Computed values

Crystal & Symmetry & Functional & Result \\
\hline
CaSnBi2O8 (calcium tin bismuth oxide) & Cmm2, no. 35 & MACE-MPA-0+D3(BJ) (machine-learned potential) & unit cell volume 337.7 Å³; number of atoms in the cell 24; volume per atom 14.07 Å³ \\
NaBi intermetallic & P4/mmm, no. 123 & optB88-vdW & unit cell volume (2 atoms) 57.95 Å³; volume per atom 28.98 Å³ \\
Si3GeC2 & Cmc21 & GGA-PBEsol & unit cell volume 317.0 Å³; number of formula units Z 4 \\
MgGaP (magnesium gallium phosphide) & P4/nmm, no. 129 & r²SCAN & unit cell volume 116.0 Å³; number of atoms in the cell 6 \\
MnCo2 intermetallic & I4/mmm, no. 139 & GGA-PBE & unit cell volume 66.54 Å³; number of atoms in the cell 6; volume per atom 11.09 Å³ \\
YTiSe (yttrium titanium selenide) & P4/nmm, no. 129 & GGA-PBEsol & unit cell volume 130.4 Å³; number of atoms in the cell 6 \\
Au2CuSn3 intermetallic & P-3m1, no. 164 & r²SCAN & unit cell volume (12 atoms) 257.7 Å³ \\
luzonite AlGa3As4 & P-43m, no. 215 & GGA-PBE & unit cell volume 191.0 Å³; number of formula units Z 1 \\